DFT results

When Mn5Fe4Pd (space group P4/mmm) is calculated with PBEsol, the a-axis length is 2.810 angstrom, the c-axis length is 14.41 angstrom, the calculated density is 8.822 g/cc and the average nearest-neighbour interatomic distance is 2.430 angstrom.